Calculated properties

r2SCAN+rVV10 gives FrCaP in P4/nmm a mean Bader effective charge Q_B of Fr of 0.67 e, a mean Bader effective charge Q_B of Ca of 1.39 e and a mean Bader effective charge Q_B of P of -2.05 e.
r2SCAN meta-GGA gives EuAlTeO6 in P312 a mean Bader effective charge Q_B of Eu of 2.24 e, a mean Bader effective charge Q_B of Al of 2.59 e, a mean Bader effective charge Q_B of Te of 3.46 e and a mean Bader effective charge Q_B of O of -1.38 e.
r2SCAN meta-GGA gives Mg7Zr in I4/mmm a mean Bader effective charge Q_B of Mg of 0.48 e and a mean Bader effective charge Q_B of Zr of -3.35 e.
r2SCAN meta-GGA gives ordered Rb0.5K0.5LiS in P4mm a mean Bader effective charge Q_B of Rb of 0.76 e, a mean Bader effective charge Q_B of K of 0.79 e, a mean Bader effective charge Q_B of Li of 0.88 e and a mean Bader effective charge Q_B of S of -1.65 e.
r2SCAN meta-GGA gives Ba2RhPtIn4 in Amm2 a mean Bader effective charge Q_B of Ba of 1.21 e, a mean Bader effective charge Q_B of Rh of -1.09 e, a mean Bader effective charge Q_B of Pt of -1.39 e and a mean Bader effective charge Q_B of In of 0.01 e.
r2SCAN meta-GGA gives CaB2C2 in P4/mbm a mean Bader effective charge Q_B of Ca of 1.49 e, a mean Bader effective charge Q_B of B of 1.84 e and a mean Bader effective charge Q_B of C of -2.59 e.
r2SCAN+U predicts that Ag2Co2F7 in I41/amd has a mean Bader effective charge Q_B of Ag of 0.94 e, a mean Bader effective charge Q_B of Co of 1.70 e and a mean Bader effective charge Q_B of F of -0.75 e.
r2SCAN meta-GGA predicts that CaSnN2 in Pna21 has a mean Bader effective charge Q_B of Ca of 1.50 e, a mean Bader effective charge Q_B of Sn of 1.95 e and a mean Bader effective charge Q_B of N of -1.73 e.
r2SCAN meta-GGA gives Sc3IrGa2 in P4/mmm a mean Bader effective charge Q_B of Sc of 1.49 e, a mean Bader effective charge Q_B of Ir of -1.95 e and a mean Bader effective charge Q_B of Ga of -1.26 e.
r2SCAN meta-GGA gives Cs2NaLuF6 in Fm-3m a mean Bader effective charge Q_B of Cs of 0.91 e, a mean Bader effective charge Q_B of Na of 0.91 e, a mean Bader effective charge Q_B of Lu of 2.32 e and a mean Bader effective charge Q_B of F of -0.84 e.
r2SCAN meta-GGA gives Lu6Ge4O17 in P2/c a mean Bader effective charge Q_B of Lu of 2.25 e, a mean Bader effective charge Q_B of Ge of 2.48 e and a mean Bader effective charge Q_B of O of -1.38 e.
r2SCAN meta-GGA gives CaRhSi in P21/c a mean Bader effective charge Q_B of Ca of 1.39 e, a mean Bader effective charge Q_B of Rh of -1.35 e and a mean Bader effective charge Q_B of Si of -0.03 e.